When LiRu2O4 (No. 62) is calculated with r2SCAN, the volume of the conventional unit cell is 283.1 Å³ and the number of atoms in the cell is 28.
When ordered Mg0.5Cd0.5Se (No. 166) is calculated with vdW-DF-cx, the volume of the unit cell (hexagonal axes) is 263.1 Å³ and the number of atoms in the cell is 12.
When L12 TiRh3 is calculated with PBEsol, the volume of the unit cell (4 atoms) is 54.82 Å³.
We ran PBE+U on EuIn2As2 (No. 194) and found that its conventional cell volume is 289.6 Å³ and its number of atoms in the cell is 10.
When Cu2Ga2Se3S (No. 5) is calculated with PET-OMAD-S (machine-learned potential), the volume of the unit cell is 329.9 Å³ and the number of formula units Z is 2.
When GaInN2 (No. 166) is calculated with TPSS, the cell volume V (hexagonal axes) is 134.7 Å³, the number of formula units Z is 3 and the volume per atom is 11.23 Å³.
We ran r2SCAN on VIrRh2 (No. 123) and found that its conventional cell volume is 54.24 Å³ and its number of atoms in the cell is 4.
When PbCl2-type BaF2 is calculated with r²SCAN+rVV10, the volume of the unit cell is 210.4 Å³ and the number of atoms in the cell is 12.